{"compound": "BaPdZn3", "space_group": "Pm-3m", "method": "r2SCAN", "density of states within about 0.2 eV of the Fermi level [states/eV per atom]": 0.442}
{"compound": "Sc2FeVO6", "space_group": "R3", "method": "optB86b-vdW", "density of states within about 0.2 eV of the Fermi level [states/eV per atom]": 1.023, "spin polarisation near the Fermi level [%]": -0.01, "largest spin moment on one atom [μB]": 3.467}